DFT results

Compound	Symmetry	Functional	Remark	Magnetic moment [μB/formula unit]
Co6GeMn5	Immm, orthorhombic	r2SCAN	-	21.0
FeGeScSe5	Cm, monoclinic	r2SCAN+rVV10	-	0.00
Sr9B8O2N12S5	C2	r2SCAN+rVV10	-	0.00
MnS4SnTl2	I-42m, tetragonal	N12	-	0.00
HfMoSe6Zr	R3, rhombohedral	LDA	-	0.00
FeNbRh2	P4/mmm, tetragonal	r2SCAN	-	0.00
FeO6PoSr	C2, monoclinic	r2SCAN+U	-	4.00
CuO3Ta	C2/m, monoclinic	r2SCAN+U	-	0.00
Al4C4FeMnMo6	Cm, monoclinic	PBEsol	another spin order may be lower	2.30
spinel copper(II) gallate	Fd-3m, cubic	LDA	another spin order may be lower	1.01
Ba3Cd2O3S2	R3m, rhombohedral	r2SCAN+rVV10	-	0.00
O6PbSrVZr	F-43m, cubic	r2SCAN	another spin order may be lower	1.00